Computed values

formula; method; result
hexagonal NiAs(101̄0)/cubic NiAl(111), coincidence cell 3; r2SCAN+rVV10; "work of separation 2.48 J/m²; shortest distance across 2.23 Å; contact potential 0.611 eV"
cubic YH₂(111)/hexagonal TaSi₂(0001); r2SCAN+rVV10; "work of separation 2.39 J/m²; shortest distance across 1.93 Å; contact potential -1.27 eV"
cubic LuRh₂(100)/W(100) [Im3̄m], coincidence cell 4; r2SCAN+rVV10; "work of separation 5.37 J/m²; shortest distance across 2.57 Å; contact potential 0.191 eV"
orthorhombic InGaN₂(110) [wurtzite (10-10)]/orthorhombic Cu₂CdSiSe₄(110); r2SCAN+rVV10; "work of separation 0.834 J/m²; shortest distance across 1.88 Å; interface dipole 0.118 eV"